Simulation summary

1. Au4InSn5 [Immm]: DFT-r2SCAN absorption cross section per unit volume of a small sphere in water from 400 to 700 nm 14 μm²/μm³, absorption cross section per unit volume of a small sphere in water from 700 to 1350 nm 2.5 μm²/μm³
2. SrPtSb [P-6m2, hexagonal]: r2SCAN+rVV10 absorption cross section per unit volume of a small sphere in water from 400 to 700 nm 22 μm²/μm³, absorption cross section per unit volume of a small sphere in water from 700 to 1350 nm 6.2 μm²/μm³
3. SrAgSn4 [P21/m]: DFT-r2SCAN absorption cross section per unit volume of a small sphere in water from 400 to 700 nm 13 μm²/μm³, absorption cross section per unit volume of a small sphere in water from 700 to 1350 nm 2.8 μm²/μm³
4. Mg2Rh3Sn [P-3m1, trigonal]: DFT-r2SCAN absorption cross section per unit volume of a small sphere in water from 400 to 700 nm 20 μm²/μm³, absorption cross section per unit volume of a small sphere in water from 700 to 1350 nm 5.8 μm²/μm³
5. CaCuMg6O8 [P4/mmm, tetragonal]: r2SCAN+U absorption cross section per unit volume of a small sphere in water from 400 to 700 nm 1.7 μm²/μm³, absorption cross section per unit volume of a small sphere in water from 700 to 1350 nm 4.8 μm²/μm³
6. Y2Al2Ge3 [C2/m]: DFT-r2SCAN absorption cross section per unit volume of a small sphere in water from 400 to 700 nm 11 μm²/μm³, absorption cross section per unit volume of a small sphere in water from 700 to 1350 nm 4.8 μm²/μm³
7. CaRhGe2 [Cmcm, orthorhombic]: DFT-r2SCAN absorption cross section per unit volume of a small sphere in water from 400 to 700 nm 25 μm²/μm³, absorption cross section per unit volume of a small sphere in water from 700 to 1350 nm 7.2 μm²/μm³
8. Hf2TiAg [P4/mmm, tetragonal]: DFT-r2SCAN absorption cross section per unit volume of a small sphere in water from 400 to 700 nm 16 μm²/μm³, absorption cross section per unit volume of a small sphere in water from 700 to 1350 nm 3.4 μm²/μm³
9. SmCo4B [P6/mmm, hexagonal]: DFT-r2SCAN absorption cross section per unit volume of a small sphere in water from 400 to 700 nm 15 μm²/μm³, absorption cross section per unit volume of a small sphere in water from 700 to 1350 nm 4.3 μm²/μm³
10. Y4C2TeSe [P-6m2, hexagonal]: DFT-r2SCAN absorption cross section per unit volume of a small sphere in water from 400 to 700 nm 13 μm²/μm³, absorption cross section per unit volume of a small sphere in water from 700 to 1350 nm 3.6 μm²/μm³
11. CuZn2Ga6 [R3]: DFT-r2SCAN absorption cross section per unit volume of a small sphere in water from 400 to 700 nm 4.7 μm²/μm³, absorption cross section per unit volume of a small sphere in water from 700 to 1350 nm 1.1 μm²/μm³
12. Y2Rh12P7 [P-3, trigonal]: DFT-r2SCAN absorption cross section per unit volume of a small sphere in water from 400 to 700 nm 13 μm²/μm³, absorption cross section per unit volume of a small sphere in water from 700 to 1350 nm 5.2 μm²/μm³
13. CaZr4Zn5 [P4/mmm]: DFT-r2SCAN absorption cross section per unit volume of a small sphere in water from 400 to 700 nm 15 μm²/μm³, absorption cross section per unit volume of a small sphere in water from 700 to 1350 nm 4.9 μm²/μm³
14. CuZn3Al12 [P4/mmm, tetragonal]: DFT-r2SCAN absorption cross section per unit volume of a small sphere in water from 400 to 700 nm 4.4 μm²/μm³, absorption cross section per unit volume of a small sphere in water from 700 to 1350 nm 1.1 μm²/μm³
15. Ba2Pd4GaAs3 [P-4m2, tetragonal]: DFT-r2SCAN absorption cross section per unit volume of a small sphere in water from 400 to 700 nm 29 μm²/μm³, absorption cross section per unit volume of a small sphere in water from 700 to 1350 nm 7.5 μm²/μm³
16. Ba2AgBi2 [C2/m, monoclinic]: r2SCAN+rVV10 absorption cross section per unit volume of a small sphere in water from 400 to 700 nm 14 μm²/μm³, absorption cross section per unit volume of a small sphere in water from 700 to 1350 nm 2.7 μm²/μm³
17. CaPdN [P42/mmc]: DFT-r2SCAN absorption cross section per unit volume of a small sphere in water from 400 to 700 nm 27 μm²/μm³, absorption cross section per unit volume of a small sphere in water from 700 to 1350 nm 9.8 μm²/μm³
18. Mg3WPd12 [P4/mmm, tetragonal]: DFT-r2SCAN absorption cross section per unit volume of a small sphere in water from 400 to 700 nm 13 μm²/μm³, absorption cross section per unit volume of a small sphere in water from 700 to 1350 nm 3.6 μm²/μm³
19. fluorite-type LuH2 [Fm-3m, cubic]: DFT-r2SCAN absorption cross section per unit volume of a small sphere in water from 400 to 700 nm 6.3 μm²/μm³, absorption cross section per unit volume of a small sphere in water from 700 to 1350 nm 34 μm²/μm³
20. TaNbGaC [P63mc, hexagonal]: DFT-r2SCAN absorption cross section per unit volume of a small sphere in water from 400 to 700 nm 11 μm²/μm³, absorption cross section per unit volume of a small sphere in water from 700 to 1350 nm 5.8 μm²/μm³
21. ScPdAl4 [Cmcm, orthorhombic]: DFT-r2SCAN absorption cross section per unit volume of a small sphere in water from 400 to 700 nm 11 μm²/μm³, absorption cross section per unit volume of a small sphere in water from 700 to 1350 nm 4.0 μm²/μm³
22. Ba2SrIn2 [P-3m1]: DFT-r2SCAN absorption cross section per unit volume of a small sphere in water from 400 to 700 nm 33 μm²/μm³, absorption cross section per unit volume of a small sphere in water from 700 to 1350 nm 6.2 μm²/μm³
23. ZrRhPtGa [I-4m2, tetragonal]: DFT-r2SCAN absorption cross section per unit volume of a small sphere in water from 400 to 700 nm 9.7 μm²/μm³, absorption cross section per unit volume of a small sphere in water from 700 to 1350 nm 3.6 μm²/μm³
24. LaScIn2 [Fm-3m, cubic]: DFT-r2SCAN absorption cross section per unit volume of a small sphere in water from 400 to 700 nm 16 μm²/μm³, absorption cross section per unit volume of a small sphere in water from 700 to 1350 nm 4.1 μm²/μm³